DFT results

Be$_{4}$Te$_{3}$Se (I$\bar{4}$2m) / DFT-r2SCAN / cell volume per atom: 21.2 Å^3/atom
Sr$_{2}$Ag$_{2}$PAs (P$\bar{6}$m2) / DFT-PBEsol / cell volume per atom: 23.3 Å^3/atom
BaRhAl$_{4}$ (Pmma) / DFT-r2SCAN / cell volume per atom: 21.6 Å^3/atom
Ba$_{5}$Sr$_{2}$Au$_{4}$ (C2/m) / DFT-r2SCAN / cell volume per atom: 39.7 Å^3/atom
γ-Ge$_{3}$N$_{4}$, +1% uniaxial strain along [001] / DFT-r2SCAN / cell volume per atom: 9.9 Å^3/atom
Rb$_{2}$CaCd$_{2}$S$_{4}$ (C2/m) / r2SCAN+rVV10 / cell volume per atom: 26.9 Å^3/atom
HfTi$_{2}$Pt$_{4}$Bi$_{4}$ (I$\bar{4}$2m) / PET-MAD-S 1.6 (machine-learned potential) / cell volume per atom: 23.8 Å^3/atom
Sc$_{4}$Al$_{3}$InO$_{12}$ (P$\bar{1}$) / DFT-r2SCAN / cell volume per atom: 10.0 Å^3/atom